ordered Hf0.5Zr4.5In in P4/mmm by DFT (r2SCAN) -> In quadrupolar coupling magnitude 48.2 MHz, highest ν_NQR(In) 8.04 MHz
SrMnAl11 in C2/m by DFT (r2SCAN) (remark: metallic, and in good metals electrons carry most of the heat) -> K/μ 1.67, longitudinal wave speed cL 6.34 km/s, transverse speed of sound 3.66 km/s, average sound velocity 4.06 km/s, ΘD 466 K, amorphous limit of the lattice thermal conductivity 1.1 W/(m·K)